First-principles data

With r2SCAN, we obtain for recoil-free γ-ray resonance absorption by tin-119 in Mn5SnO8 [C2] a δ(Sn) relative to CaSnO3 or SnO2 of 0.77 mm/s, a Sn Mössbauer ΔEQ of 0.10 mm/s, a principal component of the electric field gradient at the tin site of -1.20 ×10²¹ V/m² and a ηQ(Sn) of 0.56.